| crystal | symmetry | case | functional | result |
|---|---|---|---|---|
| Be4CdTe5 | I-4m2 | -1.6% [001] uniaxial strain | HISS | computed band gap 2.66 eV |
| La3TlO | Pm-3m | - | r²SCAN+rVV10 | net moment 0.00 μB/atom |